Simulation summary

## ideal β-cristobalite germanium dioxide in Fd-3m, No. 227
CHGNet 0.3.0+D3(BJ) (machine-learned potential) results
volume of the conventional unit cell (Z = 8): 504.4 Å³
volume per atom: 21.02 Å³

## AgP3Se6 in C2, No. 5
r2SCAN+rVV10 results
unit cell volume: 478.0 Å³
number of formula units Z: 2